Calculated properties

With DD-RSH-CAM, we obtain for Hg on Cd's site in HgCd2O3 (space group R-3m) a (0/+) level relative to the valence band maximum of 0.72 eV and a (0/+) level's depth below the conduction band minimum of 1.27 eV.

With r2SCAN with HSE06 band edges, we obtain for Mg on Al's site in Sr6YAl(BO3)6 (space group R-3) (remark: further charges may be stable) a (−/0) level relative to the valence band maximum of 1.43 eV and a (−/0) level's depth below the conduction band minimum of 5.39 eV.